formula & space group & system & functional & result \\
\hline
Cd3Zn3SSe5 & P3m1 & - & PET-OMat-S+D3(BJ) (machine-learned potential) & minimum optical phonon frequency ω$_{min}$ at the Γ point (imaginary modes negative) 22.92 cm^-1 \\
Co4Si5 & P21/m & - & r2SCAN & modulus of rigidity (G) 120 GPa; Young's modulus (Y) 298 GPa; transverse contraction ratio 0.25; ρ$_{calc}$ 5.85 g/cm³; bulk modulus 195 GPa; A$_{U}$ 0.37 \\
trigonal Al$_{3}$Au$_{2}$ & P-3m1 & - & PET-OMAD-S (machine-learned potential) & ΔH$_{f}$ -0.35 eV atom⁻¹ \\
ScTlSnBr6 & P312 & - & PBEsol & Debye temperature derived from elastic moduli 106.4 K \\
hexagonal AsAuEu & P6$_{3}$/mmc & - & r2SCAN & reflectance at 450 nm 46 %; reflectance at 550 nm 46 %; reflectance at 633 nm 43 %; reflectance at 650 nm 42 % \\
trigonal BaO$_{6}$PtTe & P312 & - & r2SCAN & electron polaron coupling constant α 3.75; electron polaron binding energy E$_{p}$ 158 meV; polaron-renormalized electron effective mass 4.0 m_e; Fröhlich coupling constant α for holes 6.45; mean energy of the longitudinal polar phonons 41 meV \\
rhombohedral BaCoLa$_{2}$ & R-3m & (11-20) surface plane, thickness t = 8.1 Å & vdW-DF2 & density of states within about 0.2 eV of the Fermi energy 1.417 states/eV per atom \\
LaPt3Ge & Cmcm & - & r2SCAN & Im ε$_{inter}$ at ħω = 3 eV 15; Im ε$_{inter}$ at ħω = 5 eV 7.4 \\
triclinic Ag$_{3}$Al$_{4}$Zn$_{4}$ & P-1 & - & r2SCAN & Im ε$_{inter}$ at ħω = 3 eV 12; Im ε$_{inter}$ at ħω = 5 eV 2.5 \\
orthorhombic Al$_{2}$IrTi$_{8}$ & Immm & - & r2SCAN & DOS at the Fermi level (SOC included) 0.78 per eV per atom; E$_{coh}$ with spin-orbit coupling 4.97 eV atom⁻¹ \\
Hf7TiO16 & P-1 & at 600 K & r2SCAN & a-axis lattice thermal conductivity 3.5 W/(m K); lattice thermal conductivity along the b axis 3.2 W/(m K); lattice thermal conductivity κ$_{l}$ in the c direction 3.0 W/(m K) \\
tetragonal CdCu$_{2}$S$_{4}$Si & I-42m & CB electrons & HSE06 + spin-orbit coupling & maximum S²σ/τ at 900 K for abs(S) ≥ 100 μV/K 9.6 ×10¹⁰ W/(m K² s) \\
NiAl(110)/WSSe monolayer (Se side down) contact & - & - & r²SCAN+rVV10 & unrelaxed work of separation W$_{sep}$ 0.356 J/m2; interlayer distance 3.514 angstrom; work function Φ of the contact 4.881 eV; sheet-induced vacuum level shift 0.532 eV \\
tetragonal AsFeLaO & - & - & r2SCAN & shortest La–O distance 2.37 angstrom; shortest Fe–As distance 2.45 angstrom \\
hexagonal Au$_{3}$Cu$_{3}$Ga & P6$_{3}$/m & - & r2SCAN & average QTAIM atomic volume of Cu 11.8 Å3; average QTAIM atomic volume of Au 18.3 Å3; average QTAIM atomic volume of Ga 12.9 Å3 \\
12H polytype of CdI$_{2}$ & P-3m1 & 2D sheet, 1-layer-thick film & LDA & cleaving energy 0.20 J/m2 \\
orthorhombic AlAsInP & Pmm2 & biaxially strained by -3.6% in the (010) plane & r²SCANh & calculated minimum direct band gap 1.687 eV \\
monoclinic Li$_{2}$P$_{2}$S$_{6}$ & C2/m & - & r2SCAN & percent change in lattice parameter a per 1% change in volume 0.34; Δb/b (%) per 1% ΔV/V 0.38; linear strain along c (%) per 1% increase in volume 0.50 \\
rhombohedral O$_{3}$Sn$_{2}$ & R-3 & - & QSGW & calculated energy band gap 4.56 eV \\
tetragonal CoNi$_{9}$Zn$_{2}$ & P4/mmm & - & r2SCAN & saturation magnetization 0.64 T; spin polarisation at the Fermi level -52 % \\
Mo$_{3}$B$_{2}$(110) on HfS$_{2}$(0001) & - & - & r²SCAN+rVV10 & minimum atom–atom distance between film and substrate 2.41 angstrom; dipole potential step across the interface -0.269 eV \\
monoclinic FeLiNa$_{3}$O$_{6}$Zn & C2 & - & r²SCAN+U shifted to the HSE06 gap & RI at 589 nm (vibration direction 12° from b) 1.88; index of refraction at 589 nm for light polarized 30° from the c-axis 2.46; 589 nm refractive index along an indicatrix axis inclined at 48° to a 2.93 \\
tetragonal InPt$_{8}$ & I4/mmm & (001) surface plane, thickness t = 7.9 Å & r2SCAN & γ$_{surf}$ 1.89 J/m2 \\
hexagonal BaLi$_{2}$O$_{4}$Si & P6$_{3}$cm & - & r2SCAN & powder SHG coefficient 0.87 pm/V; largest second-harmonic generation d coefficient for all-parallel polarisations 2.04 pm/V; Miller's delta 0.123 pm/V \\